Calculated properties

crystal & symmetry & theory & Sommerfeld coefficient [mJ/(mol K²)] \\
\hline
NbAl & P2₁3 & PBEsol+DMFT & 4.494 \\